| crystal | space group | theory | result |
|---|---|---|---|
| VIrPd2 | No. 40 | r²SCAN | V 3d contribution to N(E_F) in states per eV per V atom 1.25; Ir 5d contribution to N(E_F) in states per eV per Ir atom 0.89; Pd 4d contribution to N(E_F) in states per eV per Pd atom 0.58 |
| Ca5In6 | Immm | r²SCAN | Ca 3d contribution to N(E_F) in states per eV per Ca atom 0.31; In 5s contribution to N(E_F) in states per eV per In atom 0.049; In 5p contribution to N(E_F) in states per eV per In atom 0.43 |
| Y2Cu3Zn | No. 8 | r²SCAN | Y 4d contribution to N(E_F) in states per eV per Y atom 1.07; Cu 3d contribution to N(E_F) in states per eV per Cu atom 0.082; Zn 3d contribution to N(E_F) in states per eV per Zn atom 0.010 |
| Hf2ZrNi9 | No. 123 | r²SCAN | Hf 5d contribution to N(E_F) in states per eV per Hf atom 0.13; Zr 4d contribution to N(E_F) in states per eV per Zr atom 0.15; Ni 3d contribution to N(E_F) in states per eV per Ni atom 0.081 |